Computed values

When Zr₃Se₂ (space group I4/mmm) is calculated with r2SCAN+rVV10, the minimum Zr–Se interatomic distance is 2.74 Å.

We ran r2SCAN with HSE06 band edges on a molybdenum-on-tellurium antisite defect in Zn₂MoO₄(TeO₃) (space group P2₁) and found that its zero-phonon line energy E_ZPL for capture of a hole by the defect with charge +1 is 2.61 eV, its lattice relaxation energy for hole capture by the +1 charge state is 1.03 eV, its average phonon energy for hole capture in charge state +1 is 69 meV, its classical NMP hole-capture barrier (initial charge state +1) is 0.61 eV, its luminescence band maximum for radiative capture of a hole by the defect with charge +1 is 1.58 eV and its emission linewidth at 300 K for hole capture by the +1 charge state is 0.67 eV.

When Al₂Ga₂BP₅ (space group R3m) (R3m chemical order, 29% hetero-pairs) is calculated with GGA-PBEsol, the energy relative to the R3m ordering with 43% unlike pairs is 1.629 meV/atom.

When Ta3W4Nb (space group Pmm2) is calculated with PBEsol+DMFT, the largest long-lived d-shell local moment in the paramagnetic state is 0.046 μ_B, the max. d-shell μ_inst is 1.710 μ_B and the mass enhancement m*/m is 1.009.

We ran GGA-PBEsol on RuCoAl (space group Cmcm) (remark: without LO-TO splitting) and found that its ω_max(Γ) is 416 cm^-1.

We ran r2SCAN meta-GGA on Y6PdGe2 (space group P-62m) and found that its Y 4d partial density of states at the Fermi level per eV per Y atom is 0.72, its Pd 4d partial density of states at the Fermi level per eV per Pd atom is 0.17, its Ge 4s partial density of states at the Fermi level per eV per Ge atom is 0.022 and its Ge 4p partial density of states at the Fermi level per eV per Ge atom is 0.30.

When HfNiCuIn (space group P-3m1) is calculated with r2SCAN meta-GGA, the enthalpy of formation is -0.32 eV per atom.

When Ag₂HgGeTeSe₃ (space group P1) is calculated with r2SCAN meta-GGA, the volume is 27.5 A^3/atom.

We ran r2SCAN with spin–orbit coupling on valence-band holes in Ge(TeO₃)₂ (space group P2₁/c) and found that its thermopower S with 1e+18 carriers/cm³ at 900 K is 822 uV/K, its thermopower S with 1e+19 carriers/cm³ at 900 K is 624 uV/K, its thermopower S with 1e+20 carriers/cm³ at 900 K is 426 uV/K and its thermopower S with 1e+21 carriers/cm³ at 900 K is 232 uV/K.

When N on O's site in TiO2(B) (space group C2/m) (site 4i at 0.26 0 0.15) is calculated with HSE06 hybrid DFT, the triple donor level (+3/+2) above Ev is 1.33 eV and the triple donor level (+3/+2) below Ec is 3.05 eV.

When GeOF2 (space group Pnna) is calculated with r2SCAN and r2SCAN+rVV10, the maximum polar-mode LO frequency ωLO is 916 cm^-1.

When ScTiNO2 (space group I212121) is calculated with r2SCAN+D3(BJ), the frequency of the lowest Γ-point optical mode (negative values denote imaginary frequencies) is -64.65 cm^-1, the orientationally averaged electronic relative permittivity εr,∞ is 7.443 and the directionally averaged long-wavelength refractive index is 2.728.

When Li₂PbGeTe₂SSe (space group Cm) is calculated with optPBE-vdW, the volume is 27.3 A^3/atom.

We ran r2SCAN+rVV10 on YSi₂(10-10) [P6/mmm] grown on Ag₂SO₄(111) [Fddd], coincidence cell 2 and found that its shortest distance across the interface is 1.69 Å and its dipole-induced potential shift at the interface is -0.233 eV.

When SrPb₂PuO₆ (space group C2/m) is calculated with r2SCAN shifted to the HSE06 gap, the E_onset (direct absorption, α = 1/μm) is 2.81 eV, the calculated offset of the absorption onset above the band gap is 0.16 eV, the E_onset (direct absorption, α = 10/μm) is 3.70 eV, the α_dir(589 nm) is 0.00 per μm and the ideal solar conversion efficiency of a 0.5 micron thick PV cell without phonon-assisted absorption is 4.9 %.

We ran HSE06 hybrid DFT on a silicon substitutional on gallium paired with a silicon substitutional on gallium in GaAs and found that its spin magnetic moment in the +2 charge state is 0 μ_B.

We ran r2SCAN meta-GGA on Lu2Pd2In (space group P4/mbm) and found that its electric field gradient (EFG) Vzz at lutetium nuclei is 11.8 ×10²¹ V/m², its Lu quadrupolar asymmetry parameter ηQ is 0.31, its Lu NQCC (absolute value) is 997 MHz, its highest ν_NQR(Lu) is 212 MHz, its electric field gradient (EFG) Vzz at palladium nuclei is 11.8 ×10²¹ V/m² and its Pd quadrupolar asymmetry parameter ηQ is 0.14.

We ran vdW-DF2 on Sc₃TiP₂ (space group P6₃/mmc) (under 6 GPa pressure) and found that its calculated energy band gap is 0.00 eV.

When glassy Ge–Sb–Te–Se (20 at.% Ge, 38 at.% Sb, 23 at.% Te and 19 at.% Se) is calculated with r2SCAN+rVV10 (remark: a learned potential made the glass), the mass density ρm is 5.61 g/cc.

We ran r2SCAN+U on CoFeAlO₄ (space group P4₁22) (T = 600 K) and found that its upper cut-off frequency enclosing 50% of the integrated spectral thermal conductivity κ(ω) is 76 cm^-1 and its upper cut-off frequency enclosing 90% of the integrated spectral thermal conductivity κ(ω) is 134 cm^-1.

When Cu₂ZnSiSe₄ (space group Pmn2₁) is calculated with r2SCAN meta-GGA, the static relative permittivity is 10.1.

When CoNiSi4 (space group P4/mmm) (at 300 K) is calculated with r2SCAN meta-GGA (remark: metallic, and in good metals electrons carry most of the heat; the lattice part leaves out scattering by electrons, so may be too high), the Wiedemann–Franz estimate of κe at T = 300 K is 120 W/(m·K), the phonon thermal conductivity along the a axis is 39 W/(m·K), the phonon thermal conductivity along b is 39 W/(m·K) and the LTC along the c-axis is 37 W/(m·K).

We ran r2SCAN meta-GGA on K₂SrSnS₄ (space group I-42m) (biaxial ε∥ = -4.5%, (001) plane) and found that its frequency of the lowest Γ-point optical mode (negative values denote imaginary frequencies) is 75.45 cm^-1, its orientationally averaged electronic relative permittivity εr,∞ is 4.478, its directionally averaged long-wavelength refractive index is 2.116 and its birefringence Δn (ne − no) is 0.074.

We ran r2SCAN meta-GGA on anti-NiAs-type RhB and found that its square root of the c-axis mean-square displacement (MSD) of Rh at 298 K is 0.059 Å, its rms vibrational amplitude of rhodium in a direction perpendicular to c at 298 K is 0.056 Å, its square root of the c-axis mean-square displacement (MSD) of B at 298 K is 0.086 Å and its rms vibrational amplitude of boron in a direction perpendicular to c at 298 K is 0.069 Å.